Computed values

r²SCAN gives the zirconium rhodium phosphide Zr3Rh4P4 (Immm, no. 71) a zirconium 4d occupation number per atom of 3.1, a centre of gravity of the occupied Zr 4d states with respect to the Fermi energy of -3.30 eV, a rhodium 4d occupation number per atom of 8.2, a centre of gravity of the occupied Rh 4d states with respect to the Fermi energy of -3.63 eV, a phosphorus 3p occupation number per atom of 3.6 and a centre of gravity of the occupied P 3p states with respect to the Fermi energy of -5.28 eV. r²SCAN predicts that the Mg-Cu-Ag-Ga compound MgCuAgGa (F-43m, no. 216) has a copper 3d occupation number per atom of 9.8, a centre of gravity of the occupied Cu 3d states with respect to the Fermi energy of -3.41 eV, a silver 4d occupation number per atom of 9.8, a centre of gravity of the occupied Ag 4d states with respect to the Fermi energy of -5.94 eV, a gallium 4s occupation number per atom of 1.5 and a centre of gravity of the occupied Ga 4s states with respect to the Fermi energy of -6.95 eV. r2SCAN+rVV10 predicts that GeF2 (C2/c) has a germanium 4s occupation number per atom of 1.7, a band center ε_4s − E_VBM of occupied Ge states of -4.14 eV, a germanium 4p occupation number per atom of 1.0, a band center ε_4p − E_VBM of occupied Ge states of -3.59 eV, a fluorine 2p occupation number per atom of 5.6 and a band center ε_2p − E_VBM of occupied F states of -4.34 eV. r2SCAN+rVV10 gives SrSbS2F (P4/nmm, no. 129) a fluorine 2p occupation number per atom of 5.8 and a band center ε_2p − E_VBM of occupied F states of -5.05 eV.